Calculated properties

Q: What does r²SCAN give for GaCd2Te2Br3 (P3m1, #156)?
A: The calculated E_gap is 0.46 eV.